{"compound": "Sc11In9Ga4", "space_group": "Cmmm", "method": "r2SCAN", "gallium electric field gradient (Vzz) [×10²¹ V/m²]": 0.58, "EFG asymmetry (Ga)": 0.01, "Ga quadrupolar coupling magnitude [MHz]": 2.41, "highest-frequency Ga NQR line [MHz]": 1.20}
{"compound": "CuTaTe2", "space_group": "P2_1/m", "method": "r2SCAN", "copper electric field gradient (Vzz) [×10²¹ V/m²]": 2.06, "EFG asymmetry (Cu)": 0.49, "Cu quadrupolar coupling magnitude [MHz]": 10.9, "highest-frequency Cu NQR line [MHz]": 5.68, "tantalum electric field gradient (Vzz) [×10²¹ V/m²]": -5.81, "EFG asymmetry (Ta)": 0.78}